self-consistent phonons (a learned potential corrected by r²SCAN, on DFT's structure as the potential relaxed it when warm) gives zircon-type yttrium phosphate (YPO4) (temperature: 1300) a SCPH phonon entropy S_ph(1300 K) from an ML potential with an r²SCAN correction of 280.2 J/(mol K), a SCPH stabilisation temperature with a machine-learned force field corrected to the r2SCAN level of 0.0 K and a σ^A (1300 K, SCPH, r2SCAN-corrected MLIP, no zero-point motion) of 0.29.